Calculated properties

1. MoFeSb in F-43m, No. 216: DFT-r2SCAN imaginary part of the interband dielectric function at 0.5 eV 41, imaginary part of the interband dielectric function at 0.75 eV 19, imaginary part of the interband dielectric function at 1 eV 9.5, imaginary part of the interband dielectric function at 1.25 eV 8.1, imaginary part of the interband dielectric function at 1.5 eV 13, imaginary part of the interband dielectric function at 2 eV 31
2. Ca4GaSi3 in Pmm2, No. 25: DFT-r2SCAN imaginary part of the interband dielectric function at 3 eV 12, imaginary part of the interband dielectric function at 5 eV 7.1
3. Y4Mg3In in R-3m, No. 166: DFT-r2SCAN imaginary part of the interband dielectric function at 0.5 eV 39, imaginary part of the interband dielectric function at 0.75 eV 19, imaginary part of the interband dielectric function at 1 eV 20, imaginary part of the interband dielectric function at 1.25 eV 23, imaginary part of the interband dielectric function at 1.5 eV 23, imaginary part of the interband dielectric function at 2 eV 18
4. La4B2N5 in C2/m, No. 12: DFT-r2SCAN imaginary part of the interband dielectric function at 3 eV 4.8, imaginary part of the interband dielectric function at 5 eV 6.7